First-principles data

At the DFT-r2SCAN level, Li2ZrSnSe4 in P2/m shows an average Li Bader charge of 0.91 e, an average Zr Bader charge of 2.01 e, an average Sn Bader charge of 1.01 e and an average Se Bader charge of -1.21 e.